Calculated properties

At the r²SCAN level, cubic Laves phase LuCo2 (space group Fd-3m, #227) shows a Drude plasma energy ħΩ_p of 3.47 eV, an RMS Fermi velocity of 2.51 ×10⁵ m/s, a figure of merit ρ_0λ of 13.2 ×10⁻¹⁶ Ω m² and a degree of spin polarization of the current of 43 %. According to r²SCAN, Ti5NbCo4 (space group P4/mmm, #123) has a Drude plasma energy ħΩ_p of 3.64 eV, an RMS Fermi velocity of 3.39 ×10⁵ m/s, a figure of merit ρ_0λ of 13.6 ×10⁻¹⁶ Ω m², a lowest Drude plasma frequency of 2.79 eV, a Drude plasma energy (maximum over directions) of 4.00 eV and a ρ_0λ along the best axis of 11.4 ×10⁻¹⁶ Ω m². At the r2SCAN+U+rVV10 level, NiOBr (space group P4/nmm, #129) shows a Drude plasma energy ħΩ_p of 6.06 eV, an RMS Fermi velocity of 8.25 ×10⁵ m/s, a figure of merit ρ_0λ of 11.9 ×10⁻¹⁶ Ω m², a lowest Drude plasma frequency of 0.11 eV, a Drude plasma energy (maximum over directions) of 7.42 eV and a ρ_0λ along the best axis of 7.93 ×10⁻¹⁶ Ω m². At the r2SCAN+rVV10 level, PtZr6Br15 (space group Im-3m, #229) shows a Drude plasma energy ħΩ_p of 1.13 eV, an RMS Fermi velocity of 1.67 ×10⁵ m/s and a figure of merit ρ_0λ of 66.0 ×10⁻¹⁶ Ω m². According to r²SCAN, Ca2Rh5Ga2Ge (space group P4/mbm, #127) has a Drude plasma energy ħΩ_p of 2.57 eV, an RMS Fermi velocity of 4.10 ×10⁵ m/s, a figure of merit ρ_0λ of 33.6 ×10⁻¹⁶ Ω m², a lowest Drude plasma frequency of 2.57 eV, a Drude plasma energy (maximum over directions) of 2.59 eV and a ρ_0λ along the best axis of 32.5 ×10⁻¹⁶ Ω m². At the r²SCAN level, Er2MgGe2 (space group P4/mbm) shows a Drude plasma energy ħΩ_p of 2.75 eV, an RMS Fermi velocity of 5.16 ×10⁵ m/s, a figure of merit ρ_0λ of 34.7 ×10⁻¹⁶ Ω m², a lowest Drude plasma frequency of 2.41 eV, a Drude plasma energy (maximum over directions) of 3.34 eV and a ρ_0λ along the best axis of 23.5 ×10⁻¹⁶ Ω m². At the r²SCAN level, MgCu2Ga4 (space group C2/m, #12) shows a Drude plasma energy ħΩ_p of 6.75 eV, an RMS Fermi velocity of 9.85 ×10⁵ m/s, a figure of merit ρ_0λ of 11.3 ×10⁻¹⁶ Ω m², a lowest Drude plasma frequency of 5.91 eV, a Drude plasma energy (maximum over directions) of 7.89 eV and a ρ_0λ along the best axis of 8.79 ×10⁻¹⁶ Ω m². According to r²SCAN, SrHfNi10 (space group Pmmm, #47) has a Drude plasma energy ħΩ_p of 3.69 eV, an RMS Fermi velocity of 3.03 ×10⁵ m/s, a figure of merit ρ_0λ of 12.7 ×10⁻¹⁶ Ω m², a lowest Drude plasma frequency of 3.08 eV, a Drude plasma energy (maximum over directions) of 4.14 eV and a ρ_0λ along the best axis of 10.1 ×10⁻¹⁶ Ω m². According to r²SCAN, FeCo2ZnC (space group C2/m, #12) has a Drude plasma energy ħΩ_p of 2.29 eV, an RMS Fermi velocity of 2.63 ×10⁵ m/s, a figure of merit ρ_0λ of 26.4 ×10⁻¹⁶ Ω m², a lowest Drude plasma frequency of 1.95 eV, a Drude plasma energy (maximum over directions) of 2.55 eV and a ρ_0λ along the best axis of 20.8 ×10⁻¹⁶ Ω m². At the r²SCAN level, Ca6Au5 (space group Immm, #71) shows a Drude plasma energy ħΩ_p of 3.88 eV, an RMS Fermi velocity of 4.53 ×10⁵ m/s, a figure of merit ρ_0λ of 16.5 ×10⁻¹⁶ Ω m², a lowest Drude plasma frequency of 3.24 eV, a Drude plasma energy (maximum over directions) of 4.70 eV and a ρ_0λ along the best axis of 13.0 ×10⁻¹⁶ Ω m². At the r²SCAN level, ErNiGe (space group Pnma, #62) shows a Drude plasma energy ħΩ_p of 3.68 eV, an RMS Fermi velocity of 4.17 ×10⁵ m/s, a figure of merit ρ_0λ of 16.0 ×10⁻¹⁶ Ω m², a lowest Drude plasma frequency of 3.25 eV, a Drude plasma energy (maximum over directions) of 4.40 eV and a ρ_0λ along the best axis of 10.8 ×10⁻¹⁶ Ω m². According to r²SCAN, MnIrPd6 (space group Fm-3m) has a Drude plasma energy ħΩ_p of 5.07 eV, an RMS Fermi velocity of 3.65 ×10⁵ m/s and a figure of merit ρ_0λ of 7.89 ×10⁻¹⁶ Ω m². At the r²SCAN level, Ca3Ag4Sn2 (space group C2/m) shows a Drude plasma energy ħΩ_p of 3.81 eV, an RMS Fermi velocity of 4.97 ×10⁵ m/s, a figure of merit ρ_0λ of 18.3 ×10⁻¹⁶ Ω m², a lowest Drude plasma frequency of 2.91 eV, a Drude plasma energy (maximum over directions) of 4.56 eV and a ρ_0λ along the best axis of 12.9 ×10⁻¹⁶ Ω m². At the r²SCAN level, ScRh4Ge2 (space group Pnma, #62) shows a Drude plasma energy ħΩ_p of 2.07 eV, an RMS Fermi velocity of 2.46 ×10⁵ m/s, a figure of merit ρ_0λ of 30.4 ×10⁻¹⁶ Ω m², a lowest Drude plasma frequency of 1.61 eV, a Drude plasma energy (maximum over directions) of 2.71 eV and a ρ_0λ along the best axis of 18.3 ×10⁻¹⁶ Ω m². According to r²SCAN, Sr2Ni3RhGe4 (space group P-4m2, #115) has a Drude plasma energy ħΩ_p of 4.33 eV, an RMS Fermi velocity of 5.27 ×10⁵ m/s, a figure of merit ρ_0λ of 14.2 ×10⁻¹⁶ Ω m², a lowest Drude plasma frequency of 3.09 eV, a Drude plasma energy (maximum over directions) of 4.83 eV and a ρ_0λ along the best axis of 11.0 ×10⁻¹⁶ Ω m². According to r²SCAN, Mg3Ag4Ga2 (space group C2/m, #12) has a Drude plasma energy ħΩ_p of 5.68 eV, an RMS Fermi velocity of 9.68 ×10⁵ m/s, a figure of merit ρ_0λ of 15.8 ×10⁻¹⁶ Ω m², a lowest Drude plasma frequency of 5.19 eV, a Drude plasma energy (maximum over directions) of 5.95 eV and a ρ_0λ along the best axis of 14.5 ×10⁻¹⁶ Ω m². At the r²SCAN level, ScMg4 (space group I4/m, #87) shows a Drude plasma energy ħΩ_p of 4.58 eV, an RMS Fermi velocity of 5.42 ×10⁵ m/s, a figure of merit ρ_0λ of 13.7 ×10⁻¹⁶ Ω m², a lowest Drude plasma frequency of 4.54 eV, a Drude plasma energy (maximum over directions) of 4.65 eV and a ρ_0λ along the best axis of 13.7 ×10⁻¹⁶ Ω m². According to r²SCAN, MnPd4Sb (space group C2/m) has a Drude plasma energy ħΩ_p of 4.16 eV, an RMS Fermi velocity of 5.30 ×10⁵ m/s, a figure of merit ρ_0λ of 16.2 ×10⁻¹⁶ Ω m², a lowest Drude plasma frequency of 3.93 eV, a Drude plasma energy (maximum over directions) of 4.55 eV and a ρ_0λ along the best axis of 14.0 ×10⁻¹⁶ Ω m². According to r²SCAN, La3Ag4Sn2Ge2 (space group Immm, #71) has a Drude plasma energy ħΩ_p of 2.61 eV, an RMS Fermi velocity of 4.99 ×10⁵ m/s, a figure of merit ρ_0λ of 39.0 ×10⁻¹⁶ Ω m², a lowest Drude plasma frequency of 1.92 eV, a Drude plasma energy (maximum over directions) of 3.45 eV and a ρ_0λ along the best axis of 24.5 ×10⁻¹⁶ Ω m². According to r²SCAN, La2Ir2Zn3 (space group C2/m, #12) has a Drude plasma energy ħΩ_p of 3.34 eV, an RMS Fermi velocity of 4.15 ×10⁵ m/s, a figure of merit ρ_0λ of 19.6 ×10⁻¹⁶ Ω m², a lowest Drude plasma frequency of 2.72 eV, a Drude plasma energy (maximum over directions) of 3.87 eV and a ρ_0λ along the best axis of 15.4 ×10⁻¹⁶ Ω m². According to r²SCAN, YPt4Ge12 (space group Im-3, #204) has a Drude plasma energy ħΩ_p of 3.60 eV, an RMS Fermi velocity of 4.08 ×10⁵ m/s and a figure of merit ρ_0λ of 17.8 ×10⁻¹⁶ Ω m². According to r²SCAN, Ba4IrAg3 (space group Pm, #6) has a Drude plasma energy ħΩ_p of 2.59 eV, an RMS Fermi velocity of 3.71 ×10⁵ m/s, a figure of merit ρ_0λ of 28.8 ×10⁻¹⁶ Ω m², a lowest Drude plasma frequency of 2.46 eV, a Drude plasma energy (maximum over directions) of 2.69 eV and a ρ_0λ along the best axis of 27.0 ×10⁻¹⁶ Ω m². According to r²SCAN, Cu2TeS (space group R3m, #160) has a Drude plasma energy ħΩ_p of 4.96 eV, an RMS Fermi velocity of 4.85 ×10⁵ m/s, a figure of merit ρ_0λ of 10.1 ×10⁻¹⁶ Ω m², a lowest Drude plasma frequency of 4.21 eV, a Drude plasma energy (maximum over directions) of 5.29 eV and a ρ_0λ along the best axis of 9.02 ×10⁻¹⁶ Ω m². At the r²SCAN level, SrPdAu2 (space group R-3m, #166) shows a Drude plasma energy ħΩ_p of 4.19 eV, an RMS Fermi velocity of 6.85 ×10⁵ m/s, a figure of merit ρ_0λ of 20.5 ×10⁻¹⁶ Ω m², a lowest Drude plasma frequency of 3.69 eV, a Drude plasma energy (maximum over directions) of 4.41 eV and a ρ_0λ along the best axis of 19.8 ×10⁻¹⁶ Ω m². According to r2SCAN+U+rVV10, LiMn3Br8 (space group R-3m, #166) has a Drude plasma energy ħΩ_p of 0.97 eV, an RMS Fermi velocity of 1.08 ×10⁵ m/s, a figure of merit ρ_0λ of 61.3 ×10⁻¹⁶ Ω m², a lowest Drude plasma frequency of 0.86 eV, a Drude plasma energy (maximum over directions) of 1.02 eV and a ρ_0λ along the best axis of 56.1 ×10⁻¹⁶ Ω m². According to r²SCAN, TiVSnC (space group P-3m1, #164) has a Drude plasma energy ħΩ_p of 3.99 eV, an RMS Fermi velocity of 4.36 ×10⁵ m/s, a figure of merit ρ_0λ of 14.2 ×10⁻¹⁶ Ω m², a lowest Drude plasma frequency of 1.92 eV, a Drude plasma energy (maximum over directions) of 4.69 eV and a ρ_0λ along the best axis of 10.4 ×10⁻¹⁶ Ω m². At the r²SCAN level, Fe2IrAl (space group F-43m, #216) shows a Drude plasma energy ħΩ_p of 5.33 eV, an RMS Fermi velocity of 4.44 ×10⁵ m/s, a figure of merit ρ_0λ of 9.65 ×10⁻¹⁶ Ω m² and a degree of spin polarization of the current of 47 %. At the r²SCAN level, MgIn14Bi (space group Amm2) shows a Drude plasma energy ħΩ_p of 5.85 eV, an RMS Fermi velocity of 9.50 ×10⁵ m/s, a figure of merit ρ_0λ of 14.6 ×10⁻¹⁶ Ω m², a lowest Drude plasma frequency of 5.27 eV, a Drude plasma energy (maximum over directions) of 6.44 eV and a ρ_0λ along the best axis of 12.2 ×10⁻¹⁶ Ω m². At the r²SCAN level, CeAu4Zn2 (space group I4/mmm, #139) shows a Drude plasma energy ħΩ_p of 4.34 eV, an RMS Fermi velocity of 5.35 ×10⁵ m/s, a figure of merit ρ_0λ of 15.1 ×10⁻¹⁶ Ω m², a lowest Drude plasma frequency of 4.15 eV, a Drude plasma energy (maximum over directions) of 4.43 eV and a ρ_0λ along the best axis of 14.9 ×10⁻¹⁶ Ω m². At the r²SCAN level, Ca6Pd2O (space group P21/c, #14) shows a Drude plasma energy ħΩ_p of 2.04 eV, an RMS Fermi velocity of 3.35 ×10⁵ m/s, a figure of merit ρ_0λ of 43.3 ×10⁻¹⁶ Ω m², a lowest Drude plasma frequency of 1.72 eV, a Drude plasma energy (maximum over directions) of 2.36 eV and a ρ_0λ along the best axis of 33.5 ×10⁻¹⁶ Ω m². At the r²SCAN level, Pr3Ni2Ga2 (space group Pbcm, #57) shows a Drude plasma energy ħΩ_p of 1.66 eV, an RMS Fermi velocity of 1.97 ×10⁵ m/s, a figure of merit ρ_0λ of 38.2 ×10⁻¹⁶ Ω m², a lowest Drude plasma frequency of 1.28 eV, a Drude plasma energy (maximum over directions) of 1.83 eV and a ρ_0λ along the best axis of 32.5 ×10⁻¹⁶ Ω m². According to r²SCAN, Sr2AgSi3 (space group Fmmm) has a Drude plasma energy ħΩ_p of 1.54 eV, an RMS Fermi velocity of 4.25 ×10⁵ m/s, a figure of merit ρ_0λ of 90.1 ×10⁻¹⁶ Ω m², a lowest Drude plasma frequency of 1.21 eV, a Drude plasma energy (maximum over directions) of 1.90 eV and a ρ_0λ along the best axis of 62.0 ×10⁻¹⁶ Ω m².